First-principles data

| Formula | Symmetry | Theory | Remark | Result |
|---|---|---|---|---|
| Sr2RuAuN | P4/mmm | DFT (r2SCAN) | - | E$_{hull}$ 42 meV/atom; atomisation energy per atom 4.24 eV/atom; density of states at the Fermi level 0.32 per eV per atom; Sommerfeld constant without mass enhancement 3.75 mJ/(mol K²); theoretical density 7.36 g/cm3; spin-orbit-corrected formation energy per atom -0.612 eV/atom |
| NiFeTe | P-3m1 | r2SCAN+rVV10 | - | E$_{hull}$ 28 meV/atom; atomisation energy per atom 4.25 eV/atom; density of states at the Fermi level 0.53 per eV per atom; Sommerfeld constant without mass enhancement 3.72 mJ/(mol K²); theoretical density 7.54 g/cm3; spin-orbit-corrected formation energy per atom -0.128 eV/atom |
| Y$_{6}$MgTe$_{8}$ | No. 225 | r2SCAN+rVV10 | - | E$_{hull}$ 35 meV/atom; atomisation energy per atom 4.73 eV/atom; density of states at the Fermi level 0.28 per eV per atom; Sommerfeld constant without mass enhancement 10.1 mJ/(mol K²); theoretical density 5.73 g/cm3; spin-orbit-corrected formation energy per atom -1.529 eV/atom |
| Nb4V2Ga3N3 | C2/c | DFT (r2SCAN) | - | E$_{hull}$ 99 meV/atom; atomisation energy per atom 5.62 eV/atom; density of states at the Fermi level 0.42 per eV per atom; Sommerfeld constant without mass enhancement 11.9 mJ/(mol K²); theoretical density 7.52 g/cm3 |
| CaY$_{2}$Al$_{2}$ | No. 127 | DFT (r2SCAN) | - | E$_{hull}$ 55 meV/atom; atomisation energy per atom 3.83 eV/atom; density of states at the Fermi level 0.60 per eV per atom; Sommerfeld constant without mass enhancement 7.15 mJ/(mol K²); theoretical density 3.33 g/cm3 |
| Ga8As7N | F-43m | DFT (r2SCAN) | - | E$_{hull}$ 135 meV/atom; atomisation energy per atom 3.32 eV/atom; density of states at the Fermi level 0.06 per eV per atom; Sommerfeld constant without mass enhancement 2.2 mJ/(mol K²); theoretical density 5.39 g/cm3 |
| Sr$_{2}$Pt$_{6}$SiP | No. 166 | DFT (r2SCAN) | - | E$_{hull}$ 34 meV/atom; atomisation energy per atom 5.48 eV/atom; density of states at the Fermi level 0.35 per eV per atom; Sommerfeld constant without mass enhancement 8.1 mJ/(mol K²); theoretical density 11.81 g/cm3; spin-orbit-corrected formation energy per atom -0.861 eV/atom |
| Pr$_{2}$BiO$_{2}$ | No. 139 | DFT (r2SCAN) | 4f levels left out | E$_{hull}$ 0.0 meV/atom; density of states at the Fermi level 0.14 per eV per atom; Sommerfeld constant without mass enhancement 1.65 mJ/(mol K²); theoretical density 7.52 g/cm3; spin-orbit-corrected formation energy per atom -2.776 eV/atom |